Formula & Space group & Method & Result \\
\hline
cubic NbTi3N & #221 & vdW-DF3-opt2 & conventional cell volume (5 atoms) 71.47 Å³; volume per atom 14.29 Å³ \\
trigonal Al2Li2Si3O10 & #152 & r²SCAN & cell volume (Z = 3) 649.7 Å³ \\